We ran r²SCAN+rVV10 on Ho2GeI2 [No. 166] and found that its size of the I NMR quadrupolar coupling CQ is 16.1 MHz and its highest-frequency I NQR line is 4.82 MHz.

When AcScMoO6 [No. 149] is calculated with r²SCAN, the size of the O NMR quadrupolar coupling CQ is 0.982 MHz and the highest-frequency O NQR line is 0.263 MHz.

We ran r²SCAN on Ra2NpPuO6 [Fm-3m] and found that its convex hull distance ΔE_hull is 11 meV atom⁻¹, its atomization energy per atom is 6.07 eV/atom, its volumetric mass density is 9.67 g/cm³ and its SOC-corrected formation energy is -3.317 eV/atom.

When Nd2GeO5 [P21/c] is calculated with r²SCAN, the energy separation between the two highest valence bands is 0.00 eV.

When Bi on the Al site in mullite-type Bi2Al4O9 (lattice site 4e (0, 0, 0.26), growth environment where the defect forms most readily) is calculated with r²SCAN with HSE06 band edges (remark: further charges may be stable), the E_form at the VBM (q = 0) is 2.99 eV, the E_form at the VBM (q = -1) is 6.34 eV and the E_form at the VBM (q = -2) is 10.21 eV.

When AlBN2 [No. 26] (biaxial ε∥ = +1%, (001) plane) is calculated with GGA-PBEsol, the computed E_gap is 3.85 eV.

We ran r²SCAN on the Sc 2p level in Sc2MgGa2 [No. 127] (reference: scandium, in space group 194) and found that its XPS binding energy referenced to EF is 398.58 eV, its core-level ΔEb is 0.28 eV, its initial-state contribution to the binding energy shift is 0.20 eV and its core-hole screening contribution to the binding energy shift is 0.08 eV.

We ran DD-RSH-CAM on Tm on Cd's site in Rb2CdCl4 [I4/mmm] (remark: further charges may be stable; 4f levels left out) and found that its E(+1/0) - E_VBM is 6.11 eV and its E_CBM - E(+1/0) is 0.87 eV.

When MgYAg2 [No. 225] is calculated with WC, the volume per atom is 20.5 Å3/atom.

We ran r²SCAN+rVV10 on Ba2CuO2Br [No. 166] (at a temperature of 300 K) and found that its cubic anharmonic force as a percentage of the harmonic force at classical thermal displacements is 22, its four-phonon share of heat-carrying phonon scattering in per cent is 13 and its Wigner coherence term as a percentage of total κL is 3.

We ran r²SCAN+rVV10 on EuHgSnS4 [No. 40] and found that its occupied Sn 5s band center relative to the valence band maximum is -9.87 eV, its Sn 5p electron count per atom (filled states) is 2.0, its S 3p electron count per atom (filled states) is 4.7 and its occupied S 3p band center relative to the valence band maximum is -3.92 eV.

When ordered Hf1.5Zr0.5CTe [No. 156] is calculated with RPA@r²SCAN, the E_f is -0.97 eV/atom.

We ran r²SCAN on Zr2Co3Ni4 [No. 69] and found that its volume per atom is 12.8 Å3/atom.

We ran r²SCAN on Y6Ga2Al [No. 71] and found that its 4d-projected local density of states at the Fermi level per eV per yttrium atom is 0.50, its 4s-projected local density of states at the Fermi level per eV per gallium atom is 0.007, its 4p-projected local density of states at the Fermi level per eV per gallium atom is 0.19 and its 3p-projected local density of states at the Fermi level per eV per aluminum atom is 0.088.

When CaSi2 [I41/amd] is calculated with r²SCAN, the DOS(EF) is 0.25 per eV per atom.

We ran r²SCAN+D3(BJ) on TiBr2I2 [Cmmm] and found that its volumetric mass density is 4.752 g/cm³, its mean nearest-neighbour (NN) spacing is 2.569 Å, its cell length a is 8.479 Å, its cell length b is 9.717 Å, its length of lattice vector c is 3.915 Å and its average nearest-neighbor distance at the 6-coordinate Ti site is 2.672 Å.

We ran r²SCAN+rVV10 shifted to the HSE06 gap on Rb2NaBiCl6 [P21/c] and found that its refractive index in the long-wavelength limit is 1.79, its clamped-ion dielectric permittivity ε(∞) is 3.20, its index of refraction n for 589 nm light is 1.84, its long-wavelength birefringence is 0.006, its birefringence value (Δn) at λ = 589 nm is 0.007 and its Abbe's number is 25.

We ran r²SCAN+rVV10 shifted to the HSE06 gap on TcSe3O4 [No. 6] and found that its refractive index in the long-wavelength limit is 3.25, its clamped-ion dielectric permittivity ε(∞) is 10.6, its index of refraction n for 589 nm light is 2.47, its long-wavelength birefringence is 1.900, its birefringence value (Δn) at λ = 589 nm is 0.911 and its photon energy hν at the 1 per micron onset of direct absorption is 0.65 eV.

When Ba2LaTe3 [No. 12] is calculated with r²SCAN+rVV10, the plasma frequency is 2.91 eV, the √⟨v_F²⟩ is 5.82 ×10⁵ m/s, the bulk resistivity × electron mean free path is 34.5 ×10⁻¹⁶ Ω m², the minimum plasma frequency is 2.71 eV, the largest principal plasma frequency is 3.00 eV and the ρλ product along the best axis is 32.3 ×10⁻¹⁶ Ω m².

We ran optB86b-vdW on the (010) Ti2NbAl3 surface [No. 65] (11.9 Å thick film) and found that its vacuum work function is 4.12 eV.

When Pb4F4I3Br [No. 107] is calculated with LDA, the volume per atom is 23.2 Å3/atom.

When K3H5P4O14 [No. 15] is calculated with r²SCAN, the ratio of bulk modulus to shear modulus is 1.61, the longitudinal sound velocity is 4.30 km/s, the sound velocity vT (shear mode) is 2.50 km/s, the average sound velocity is 2.78 km/s, the θD is 356 K and the theoretical minimum κL is 0.96 W m-1 K-1.

When Sr4NiRe2O12 [No. 166] is calculated with HSE06, the computed Eg (direct) is 3.07 eV.

We ran r²SCAN on the neutral point defect V_Pd (site 4 of 4) in Pd9Au2Ag [No. 123] (24 atoms per supercell) and found that its mean radial displacement of the defect's first coordination shell (positive outward) is -0.033 Å and its greatest distance moved by any host atom is 0.099 Å.